{"compound": "MnPdTe3", "space_group": "Pm", "method": "r2SCAN+rVV10", "volume of the conventional unit cell [Å³]": 127.7, "number of atoms in the cell": 5, "volume per atom [Å³]": 25.53}